First-principles data

Within PET-OMAD-S (machine-learned potential), LuAlTa2O8 (P2/m, #10) is found to have a conventional cell volume of 138.4 Å³, a number of atoms in the cell of 12 and a volume per atom of 11.54 Å³.
AgBiW2O8 (I-4, #82) was studied in MACE-MPA-0 (machine-learned potential), where its conventional cell volume equals 338.2 Å³ and its number of formula units Z equals 2.